Calculated properties

tetragonal Bi4Ni4ZrHf2 (I-42m, no. 121) / r²SCAN / enthalpy of formation -0.39 eV/atom
orthorhombic TlK4F5 (Immm, no. 71) / r²SCAN + spin-orbit coupling / hole-band spin splitting 0.00 meV / spin-splitting parameter α of the valence band 0.00 eV Å / spin-splitting energy ΔE (CB) 0.00 meV / linear spin-splitting coefficient of the conduction band 0.00 eV Å
orthorhombic SnTiY2O7 (Imma, no. 74) / r²SCAN / shear elastic modulus 106 GPa / Young's modulus E 269 GPa
C8H6CuN3 (P21/c) / r²SCAN+rVV10 / mean atomic volume 9.4 Å3/atom